## trigonal Y₂Mg₆S₉ (space group P3̄1m)
GGA-PBE results
cell volume V (17 atoms): 342.7 Å³

## cubic NaMn₄O₈ (space group F4̄3m)
r²SCAN results
cell volume V: 555.9 Å³
number of formula units Z: 4
volume per atom: 10.69 Å³

## orthorhombic YOsIrB₂ (space group Fdd2)
r²SCAN results
cell volume V: 583.6 Å³
number of formula units Z: 8

## NbHfCN (space group R3m)
PET-OMat-S (machine-learned potential) results
cell volume V (hexagonal axes): 139.9 Å³
number of formula units Z: 3